compound & space group & method & complexity factor of the electrons in HSE06 & electron mass in HSE06, in the lightest direction [mₑ] & electron mass in HSE06, in the heaviest direction [mₑ] & least vertical distance from the electrons' band to the next, near its edge, in HSE06 [eV] & assured complexity factor of the electrons in HSE06 & assured density-of-states mass of the electrons in HSE06 [mₑ] \\
\hline
Al1 B1 Be3 Ru1 & No. 160 & HSE06 & 3.5 & 0.26 & 0.28 & 2.77 & 3.5 & 0.63 \\
corundum-type indium sulfide & - & HSE06 & 1 & 0.11 & 0.11 & 1.74 & 1 & 0.11 \\